Simulation summary

ordered Sc0.5Ga0.5N [No. 156], at 3 GPa by HSE06 → computed band gap 3.48 eV
B6In5LaO18 [No. 147] by HSE06 → computed band gap 4.72 eV
C8H18N2O4 [No. 12], at 4 GPa by GW (G₀W₀@r2SCAN) → computed band gap 7.83 eV
Ba2YFeO6 [Fm-3m] by HSE06 → computed band gap 1.99 eV